Calculated properties

| Compound | Space group | Method | Bulk modulus B_0 [GPa] |
|---|---|---|---|
| Mg6La2SiGe | Amm2, orthorhombic | PET-OMat-S (machine-learned potential) | 47 |
| AlY3Mg2 | P-3m1, trigonal | r2SCAN | 52 |
| Ti3AsN | Cmcm, orthorhombic | r2SCAN | 185 |
| SrEuZn2O2S2 | P3m1 | r2SCAN | 70 |
| Y4Gd3CaBa4O15 | Pm, monoclinic | r2SCAN | 105 |
| Rb2(C6HO4Cl2)2(C6H2O4Cl2)·6H2O | P-1, triclinic | r2SCAN+rVV10 | 22 |
| BeZn4S5 | I-4m2, tetragonal | r2SCAN | 82 |
| Sn2PdHf6 | P-62m, hexagonal | r2SCAN | 130 |
| NiRhSn4 | P4/mmm | r2SCAN | 103 |
| ZnAuCuMn | F-43m, cubic | r2SCAN | 126 |
| Sn6Rh4Ba | I-42m, tetragonal | r2SCAN | 106 |
| In5Cu2Zr4 | P2/m, monoclinic | r2SCAN | 99 |
| CuNi5Sc6 | Cmmm, orthorhombic | r2SCAN | 113 |
| PtFe6Ge | P4/mmm, tetragonal | PET-OMat-S (machine-learned potential) | 138 |
| TlI3 | Pnma | r2SCAN+rVV10 | 16 |
| RbPO3 | R3m, rhombohedral | r2SCAN | 15 |
| Zn5Mg7Sr | Imm2, orthorhombic | r2SCAN | 49 |
| SnNb2 | I4/mmm, tetragonal | r2SCAN | 162 |
| Ga3Pd5 | Pbam, orthorhombic | r2SCAN | 162 |
| Sr3Ir2In3 | Cmcm | r2SCAN | 52 |
| AlInBa2O5 | Imma, orthorhombic | r2SCAN | 114 |
| SrMgSb | I4/mmm | PBEsol | 41 |
| Pt8V | I4/mmm, tetragonal | r2SCAN | 267 |
| InRhGd | P-62m, hexagonal | r2SCAN | 104 |